We ran LDA on baddeleyite (ZrO2) and found that its volume of the conventional unit cell (Z = 4) is 136.6 Å³ and its volume per atom is 11.39 Å³. When BiSeCl (P63mc) is calculated with r2SCAN+D3(BJ), the volume of the conventional unit cell (Z = 2) is 178.1 Å³.